Crystal	Space group	Functional	Remark	Result
MoO2	I41/amd	r²SCAN+U	-	bulk modulus 181 GPa
VInLi2F6	P1	r²SCAN+U	-	Curie temperature 0.18 K; mean field temperature 0.29 K; Curie Weiss temperature 0.29 K; magnon bandwidth 0.18 meV; spin wave stiffness 0.21 meV Å²; exchange stiffness 0.00 pJ/m
CaY4	I4/m	DFT (r2SCAN)	-	log moment slope with log volume 0.39; hydrostatic bulk modulus 33.6 GPa
Al4Pd4Ca3	Immm	DFT (r2SCAN)	-	electrons per atom (filled shells, Pd 4d) 9.5; band centre from the Fermi level (filled shells, Pd 4d) -3.34 eV; electrons per atom (filled shells, Al 3p) 2.4; band centre from the Fermi level (filled shells, Al 3p) -2.72 eV
SiC(100) (F-43m) on a hexagonal YInO3(10-10) substrate	-	r²SCAN+rVV10	-	shortest distance across 1.64 Å
FeB2	Pnma	DFT (r2SCAN)	-	hole mass (along a) 0.76 m_e; hole mass (along c) 0.91 m_e; hole mass (along b) 1.3 m_e
quadruple perovskite Mn4Cu3GdO12	-	r²SCAN+U	-	formation energy -1.85 eV/atom
C18H12Br4	P-1	DSH	doubtful: the k-mesh, or the interpolation on it, may be too coarse	calculated smallest direct gap 2.433 eV